First-principles data

Calculations on CuPtO2 (copper platinum oxide) (Pmmm) with PBE yield a total spin moment of 0.00 μB per formula unit.

Calculations on Ca12Fe8Zr7SnSi4O48 (P-1) with r2SCAN+U yield a total spin moment of 0.00 μB per formula unit.

Calculations on CuScS2 (P3m1) with r2SCANh yield a total spin moment of 0.00 μB per formula unit.

Calculations on SiTeS (P21/c) with vdW-DF-cx yield a total spin moment of 0.00 μB per formula unit.

With r2SCAN+rVV10, we obtain for TlAlF4 (C2/c) a total spin moment of 0.00 μB per formula unit.

Calculations on Gd3NbO7 (gadolinium niobium oxide) (Cmcm) with r2SCAN (remark: the magnetic order is undecided) yield a total spin moment of 0.00 μB per formula unit.

With r2SCAN, we obtain for Rb3Ac2PuO6 (rubidium actinium plutonium oxide) (C2/m) a total spin moment of 0.00 μB per formula unit.

With PBE+U, we obtain for Fe2Co3O5 (iron cobalt oxide) (C2/m) (remark: another spin order may be lower) a total spin moment of 17.0 μB per formula unit.

With r2SCAN, we obtain for Er2O2Se (P-3m1) (remark: doubtful: the cell isn't fully relaxed; other calculations of this phase find no net moment) a total spin moment of 6.0 μB per formula unit.

With r2SCAN, we obtain for La3YN4 (lanthanum yttrium nitride) (I-43m) a total spin moment of 0.00 μB per formula unit.

Calculations on Li3Ba2NbN4 (lithium barium niobium nitride) (Cc) with HSE06 yield a total spin moment of 0.00 μB per formula unit.

Calculations on Cu4Mn13Al11Te32 (copper manganese aluminum telluride) (P3m1) with r2SCAN+rVV10 (remark: the magnetic order is undecided) yield a total spin moment of 14.00 μB per formula unit.

With PBEsol+SOC, we obtain for HgMn3SeTe3 (P3m1) (remark: not the ground state) a total spin moment of 14.95 μB per formula unit.

Calculations on Na6Ni3MnSb2O12 (P2) with r2SCAN+U (remark: the magnetic order is undecided) yield a total spin moment of 3.00 μB per formula unit.

With r2SCAN, we obtain for BaMgIrAl2 (P4/mmm) a total spin moment of 0.62 μB per formula unit.

Calculations on SrBi2O6 (strontium bismuth oxide) (P63/mcm) with r2SCAN yield a total spin moment of 0.00 μB per formula unit.

Calculations on Cs2PbNp2Se6 (cesium lead neptunium selenide) (C2/m) with r2SCAN+rVV10 yield a total spin moment of 0.00 μB per formula unit.

Calculations on YbPtGa2 intermetallic (Cmcm) with r2SCAN yield a total spin moment of 0.00 μB per formula unit.

Calculations on LaY3Ge3 (lanthanum yttrium germanide) (R3c) with r2SCAN yield a total spin moment of 0.00 μB per formula unit.

Calculations on Fe2Ge3 (R-3c) with r2SCAN yield a total spin moment of 0.00 μB per formula unit.

With r2SCAN, we obtain for Gd2Zr2O7 (gadolinium zirconium oxide) (Fd-3m) a total spin moment of 0.00 μB per formula unit.

Calculations on SrAgPb intermetallic (P-6m2) with r2SCAN yield a total spin moment of 0.00 μB per formula unit.

Calculations on NaMn7O7F (P3m1) with PBEsol (remark: not the ground state) yield a total spin moment of 34.97 μB per formula unit.

Calculations on MnFeZn4 intermetallic (P4/mmm) with LDA yield a total spin moment of 5.02 μB per formula unit.

With r2SCAN+rVV10, we obtain for Cu2ZnGeTeSe3 (P1) a total spin moment of 0.00 μB per formula unit.

Calculations on Hg2Cd intermetallic (Pnnm) with r2SCAN yield a total spin moment of 0.00 μB per formula unit.

Calculations on BiMnAl2O6 (bismuth manganese aluminum oxide) (R3) with PBE+U (remark: another spin order may be lower) yield a total spin moment of 4.0 μB per formula unit.

Calculations on Sc3Mn2OsSi3 (scandium manganese osmium silicide) (Amm2) with PBE (remark: another spin order may be lower) yield a total spin moment of 4.52 μB per formula unit.

Calculations on TiMoRu2P2 (titanium molybdenum ruthenium phosphide) (P21/m) with r2SCAN (remark: the magnetic order is undecided) yield a total spin moment of 0.41 μB per formula unit.

Calculations on RbSnS3 (rubidium tin sulfide) (P-1) with r2SCAN+rVV10 yield a total spin moment of 0.00 μB per formula unit.

With r2SCAN+U+rVV10, we obtain for KCoI3 (potassium cobalt iodide) (P63/mmc) a total spin moment of 0.00 μB per formula unit.

Calculations on RbPN2 (I-42d) with r2SCAN+rVV10 yield a total spin moment of 0.00 μB per formula unit.